formula; symmetry; system; functional; volume [Å³ per atom]
Cu2CdO4; I4_1/a; -; DFT (r2SCAN); 10.7
CrMnFe2; F-43m; -; DFT (r2SCAN); 12.4
Mn2VTe5; C2/m; -; r2SCAN+rVV10; 25.7
TiCu3Si2; P4/nmm; -; DFT (r2SCAN); 12.8
Y8Se; P-62m; -; DFT (r2SCAN); 31.0
ZrNb3Si2; Fmm2; -; DFT-PBEsol; 16.6
Y2CuIn; Fm-3m; -; DFT (r2SCAN); 24.1
In3GaSbAs3; Amm2; +3.6% equibiaxial strain in (100); DFT-PBEsol; 29.7